Simulation summary

At the rVV10 level, Heusler GaHfPd2 shows a formation enthalpy of -0.67 eV/atom.
At the r²SCAN+rVV10 level, ordered CsSnBr0.5Cl2.5 [#8] shows a formation enthalpy of -1.66 eV/atom.
According to rev-vdW-DF2, LuB2C2 [#140] has a formation enthalpy of -0.45 eV/atom.
According to PET-OMat-S (machine-learned potential), AuPt2Ti3 [#123] has a formation enthalpy of -0.68 eV/atom.